First-principles data

chalcopyrite MgGeAs₂ by r2SCAN => Eb (hydrogenic donor) 10.0 meV, donor Bohr radius 59.4 Å, static relative permittivity εr screening a point charge 12.1